First-principles data

Task: estimate the DFT (r2SCAN) result for CoGe₃La₃ [C2/m].
Answer: average energy of a set of vacancies 1.55 eV

Q: What does DFT (r2SCAN) give for SrRhCu [Imma]?
A: The average energy of a set of vacancies is 0.94 eV.

Q: What does DFT (r2SCAN) give for AlSc₂Si₂ [P4/mbm]?
A: The average energy of a set of vacancies is 1.45 eV.